Calculated properties

* Au$_{2}$GeSe$_{3}$ (space group Imm2, orthorhombic): HSE06 volume of the unit cell (Z = 2) 304.3 Å³, volume per atom 25.36 Å³
* KLaTa2O6 (space group P4/mmm): PBE conventional cell volume 133.3 Å³, number of formula units Z 1
* CsCl-type LuHg (space group Pm-3m): PBEsol conventional cell volume 46.36 Å³, number of formula units Z 1
* Au$_{2}$Se (gold selenide) (space group Cmcm, orthorhombic): SevenNet-l3i5 (machine-learned potential) volume of the unit cell 297.3 Å³, number of atoms in the cell 12
* Ta-Ti compound Ta$_{4}$Ti$_{3}$ (space group P6/mmm, hexagonal): r2SCAN-L unit cell volume (7 atoms) 124.3 Å³
* RbAgPdSe$_{2}$ (rubidium silver palladium selenide) (space group P2$_{1}$/m, monoclinic): r2SCAN+rVV10 conventional cell volume 247.6 Å³, number of formula units Z 2, volume per atom 24.76 Å³
* RuB2 (space group R-3m): r2SCAN unit cell volume (hexagonal axes, 9 atoms) 80.10 Å³
* BaCaZr2O6 (space group Pm): MACE-MPA-0 (machine-learned potential) conventional cell volume 151.7 Å³, number of formula units Z 1